With r²SCAN, we obtain for Ba2NdCu2NbO8 [No. 123] a highest mode slope of 5.3 cm-1/GPa, a highest mode Gruneisen parameter of 1.03, a least Gruneisen parameter of modes from 50 cm-1 of 0.34 and a bulk modulus of 130 GPa.
With r²SCAN, we obtain for Cu$_2$AmO$_2$(PO$_4$)$_2$ [C2/m] an electron density of states mass of 10 m_e, an effective density of conduction states at 300 K of 8.3e+20 per cm³, a distance to the next conduction band of its spin of 0.35 eV, a hole mass of 2.6 m_e, a hole density of states mass of 4.0 m_e and an effective density of valence states at 300 K of 2e+20 per cm³.
Calculations on F$_{O}$ in alpha-NdB$_3$O$_6$ (8f (0.2, 0.41, 0.5), growth conditions giving the lowest defect formation energy) with r2SCAN with HSE06 band edges yield a formation energy with Fermi level in mid gap of 0.57 eV.
Calculations on Rh$_4$Zn$_2$InGa [P4/mmm] with r²SCAN yield a unscreened plasma energy of free electrons of 5.67 eV, a least unscreened plasma energy over polarisations of 5.53 eV, a lowest plasmon of 13.97 eV, a sunlight absorbed by an opaque piece of 43 %, a daylight through a 10 nm film of 25 % and a width of hyperbolic range of 0.00 eV.
Calculations on hexagonal Sb$_2$Te with r2SCAN+rVV10 yield a density of 6.46 g/cm³, an energy above competing phases of 6 meV/atom, a cohesive energy of 2.77 eV/atom and a states at Fermi level of 0.05 per eV per atom.
Calculations on V$_{Se}$ in Cd$_2$TeSe [I$\bar{4}$2d] (under the most favorable growth conditions for the defect) with r2SCAN+rVV10 with HSE06 band edges (remark: further charges may be stable) yield a formation energy with Fermi level at valence band top (charge +2) of -0.02 eV, a formation energy with Fermi level at valence band top (charge +1) of 1.16 eV and a formation energy with Fermi level at valence band top (charge 0) of 1.57 eV.
Calculations on CdHg$_3$S$_2$Se$_2$ [Amm2] with PET-MAD-S 1.6 (machine-learned potential) yield a volume of 27.7 Å³/atom.
With r2SCAN+rVV10, we obtain for Tl$_2$O [R$\bar{3}$m] a bulk modulus of 29 GPa.
Calculations on Ge$_{Zr}$–Ti$_{Zr}$ in baddeleyite (ZrO$_2$) with r²SCAN yield a binding energy (positive if they attract) (Ge_Zr(+1) + Ti_Zr(0) → Ge_Zr–Ti_Zr(+1)) of 0.31 eV, a binding energy (positive if they attract) (Ge_Zr(0) + Ti_Zr(0) → Ge_Zr–Ti_Zr(0)) of 0.18 eV, a binding energy (positive if they attract) (Ge_Zr(-2) + Ti_Zr(0) → Ge_Zr–Ti_Zr(-2)) of 0.22 eV and a binding energy (positive if they attract) (Ge_Zr(-2) + Ti_Zr(-1) → Ge_Zr–Ti_Zr(-3)) of -0.11 eV.
With r²SCAN, we obtain for Nb$_3$Cu$_2$N [P4$_1$32] a plasma frequency of 2.05 eV, a rms Fermi velocity of 1.78 ×10⁵ m/s and a resistivity times mean free path of 22.7 ×10⁻¹⁶ Ω m².
Calculations on a (11$\bar{2}$0) slab of MgZn$_2$N$_2$ [P$\bar{3}$m1] (slab thickness = 8.3 Å) with WC yield a surface ionization energy of 4.49 eV.
With r²SCAN, we obtain for Ag2BeSiSe4 [I-4] (remark: without LO-TO splitting) a highest zone-center phonon of 467 cm-1.
With r²SCAN, we obtain for Li$_8$PuO$_6$ [R$\bar{3}$] (remark: without LO-TO splitting) a highest zone-center phonon of 649 cm-1.
Calculations on KMgCrF$_6$ [P$\bar{3}$1c] with r2SCAN+U shifted to the HSE06 gap yield a refractive index at long wavelengths of 1.40, an electronic permittivity of 1.97, a refractive index at 589 nm of 1.41, a birefringence at long wavelengths of 0.014, a birefringence at 589 nm of 0.015 and a Abbe number of 80.
With r²SCAN, we obtain for YMgGa [P6$_3$/mmc] a resistivity times mean free path along worst axis of 45.1 ×10⁻¹⁶ Ω m².
With r²SCAN, we obtain for BiNiIrO6 [P42nm] a mean spins with what they induce (Ni) of 1.95 μB and a mean spins with what they induce (Ir) of 1.69 μB.
With r²SCAN, we obtain for Ce$_2$CrN$_3$ [Immm] a bulk modulus of 180 GPa.
With r2SCAN+rVV10, we obtain for Rb$_3$PaPu$_2$S$_6$ [C2/m] a sizes of spin moments (with spin-orbit coupling, Pa) of 0.93 μB, a sizes of spin moments (with spin-orbit coupling, Pu) of 4.78 μB and a net spin moment (with spin-orbit coupling) of 11.61 μB per formula unit.
With r²SCAN, we obtain for SrSc$_2$Si$_3$O$_{10}$ [P2$_1$/m] (at a temperature of 300 K) a lattice thermal conductivity within one 100 nm grain (a) of 4.1 W/(m K), a lattice thermal conductivity within one 100 nm grain (b) of 3.4 W/(m K) and a lattice thermal conductivity within one 100 nm grain (c) of 3.9 W/(m K).
With r2SCAN with HSE06 band edges, we obtain for the Ti/amorphous HfSiO$_4$ interface (remark: a learned potential made the glass; doubtful) a hole barrier of 4.86 eV.
With PBEsol, we obtain for Ti2Cu3 [Cmcm] (+3% shear strain between [001] and [100]) a magnetic moment of 0.19 μB/atom.
With r²SCAN, we obtain for ScHS [P4$_2$mc] a density of 3.46 g/cm³, an energy above competing phases of 9 meV/atom and a cohesive energy of 4.66 eV/atom.
Calculations on ScTi$_3$S$_6$ [P$\bar{1}$] with HSE06 yield a sizes of the largest moments within atomic spheres (Ti) of 0.74 μB.
Calculations on Cu$_3$NbS$_4$(110) [P$\bar{4}$3m] on top of SrTiO$_3$(110) [Pm$\bar{3}$m], coincidence cell 2 with r2SCAN+rVV10 yield a work of separation of 0.912 J/m², a shortest distance across of 1.91 Å and an interface dipole of 2.14 eV.